DFT results

r2SCAN+rVV10 run on FeVSe4 [Cm, No. 8] finished: net magnetic moment of the monolayer = 0.80 μB per formula unit, vertical distance between the top and bottom atoms of a layer = 3.35 Å, basal spacing of the crystal = 6.03 Å, d_min (interlayer, atom to atom) = 3.53 Å
r2SCAN+rVV10 run on CrTeBr [P3m1, No. 156] finished: net magnetic moment of the monolayer = 3 μB per formula unit, vertical distance between the top and bottom atoms of a layer = 3.08 Å, relaxation strain of the exfoliated layer = -0.2 %, basal spacing of the crystal = 6.48 Å, d_min (interlayer, atom to atom) = 4.05 Å